melt-quenched amorphous Fe–Zr–B (66 at.% Fe, 16 at.% Zr and 18 at.% B)
functional: DFT (r2SCAN)
remark: a learned potential made the glass
density: 7.16 g/cm³

TbAuSn (P63mc), electrons
functional: r2SCAN + SOC
remark: The undoped crystal's own electrons and holes change the coefficient by 10 μV/K or more up to 10²¹ per cm³ at 300 K, up to 10²¹ at 600 K and up to 10²¹ at 900 K, and the second set's often at heavier doping and lower temperature too. Those values hang on the overlap, and on giving electrons and holes the same relaxation time. r2SCAN can close a real gap. In the DFT code and without spin-orbit coupling, HSE06 gives these bands no gap
Seebeck coefficient at 600 K (doping 1e+18 per cm³): -21 μV/K
Seebeck coefficient at 600 K (doping 1e+19 per cm³): -22 μV/K
Seebeck coefficient at 600 K (doping 1e+20 per cm³): -28 μV/K
Seebeck coefficient at 600 K (doping 1e+21 per cm³): -49 μV/K

Ru₃Ta (I4/mmm)
functional: PBEsol + SOC
plasma energy (a): 6.3 eV
plasma energy (c): 5.0 eV

FeMnY₂Ge₂C (Cm)
functional: DFT (r2SCAN)
bulk modulus: 98 GPa

CuRhBa₂Sb₂ (P6̄m2)
functional: r2SCAN+rVV10
wavelength (dip in reflectance): 560 nm
reflectance (dip in reflectance): 36 %

As(0001) on a bcc W(100) substrate, coincidence cell 2
functional: r2SCAN+rVV10
work of separation: 3.21 J/m²
shortest distance across: 2.42 Å
contact potential: -0.0376 eV

In₃Co₂ (C2/m)
functional: DFT (r2SCAN)
volume: 18.3 Å³ per atom

Mo₂NpK₃O₁₀ (P1̄)
functional: DFT (r2SCAN)
nearest neighbours (Mo–O): 1.74 Å
nearest neighbours (Np–O): 1.84 Å
nearest neighbours (K–O): 2.63 Å

WSiO₄ (Pmm2), Pmm2 order with 40% unlike pairs
functional: LAK
remark: doubtful: it includes the strain energy of another functional's geometry
formation energy: -2.31 eV per atom

BeZn3SeTe3 (Amm2)
functional: MACE-MPA-0+D3(BJ) (machine-learned potential)
formation energy: -0.43 eV per atom

Sn₃Rh₂Y₂ (C2/m)
functional: DFT (r2SCAN)
electrons per atom (filled shells, Sn 5p): 2.8
band centre from the Fermi level (filled shells, Sn 5p): -3.28 eV

hexagonal Ge₂Sb₂Te₅ (P3̄m1)
functional: r2SCAN+rVV10
highest mode slope: 1.4 cm-1/GPa
highest mode Gruneisen parameter: 0.21
least Gruneisen parameter of modes from 50 cm-1: 0.0
bulk modulus: 29 GPa
lab value: bulk modulus = 44 GPa (trigonal, Birch-Murnaghan fit)

CuPt₂B (Cmcm)
functional: DFT (r2SCAN)
remark: metallic, and in good metals electrons carry most of the heat
bulk over shear modulus: 3.73
longitudinal sound speed: 4.52 km/s
transverse sound speed: 2.01 km/s
mean sound speed: 2.26 km/s
Debye temperature: 291 K
minimum lattice thermal conductivity: 0.89 W/(m K)

SnPt₂Sb₂Te (Pm), no spin
functional: DFT (r2SCAN)
density: 10.13 g/cm³
cohesive energy: 4.20 eV/atom
states at Fermi level: 0.154 per eV per atom

CoF₂·2H₂O (P1̄)
functional: r2SCAN+U+rVV10
quadrupole coupling size (O): 9.32 MHz
highest NQR line (O): 2.64 MHz
field gradient Vzz (F): -3.88 ×10²¹ V/m²
field gradient's asymmetry (F): 0.48

B0.75Al0.25N (P63/mmc), random alloy
functional: r2SCAN+rVV10
remark: The cell didn't keep the structure that is given, since its atoms moved up to 1.1 Å from their sites, so its values are those of a distorted form
mixing energy: 213.2 meV/atom
interaction parameter: 2.274 eV per shared site
density: 2.58 g/cm³
volume above Vegard's law: -0.7 %